{"formula": "Co₃AlSi₄", "sg": "R3̄m", "xc": "r2SCAN meta-GGA", "mean energy of a set of vacancies [eV]": 1.15}
{"formula": "YGeSi", "sg": "Cmcm", "xc": "r2SCAN meta-GGA", "mean energy of a set of vacancies [eV]": 1.78}
{"formula": "Hf3Nb2Al3", "sg": "P63/mcm", "xc": "r2SCAN meta-GGA", "mean energy of a set of vacancies [eV]": 2.93}
{"formula": "La4ZnSb2", "sg": "I-42d", "xc": "r2SCAN+rVV10", "mean energy of a set of vacancies [eV]": 1.72}
{"formula": "CeTm2Co", "sg": "Pnma", "xc": "r2SCAN meta-GGA", "mean energy of a set of vacancies [eV]": 1.88}
{"formula": "AcSn₅", "sg": "Immm", "xc": "r2SCAN meta-GGA", "mean energy of a set of vacancies [eV]": 0.36}